1. V2PdTe6 (C2/m): r2SCAN+rVV10 formation energy relative to the convex hull 70 meV per atom, crystal binding energy relative to isolated atoms 3.67 eV atom⁻¹, density of states at the Fermi level 0.63 per eV per atom, unrenormalised electronic heat capacity coefficient 13.41 mJ/(mol K²), density 6.92 g cm⁻³, formation energy per atom including spin-orbit coupling -0.412 eV atom⁻¹